First-principles data

GGA-PBEsol run on Si₆V₂W (C222) finished: unit cell volume (18 atoms) = 229.8 Å³
GGA-PBEsol run on Al₃B₆Co₈Ni₁₂ (Fm3̄m) finished: unit cell volume = 1104 Å³, number of formula units Z = 4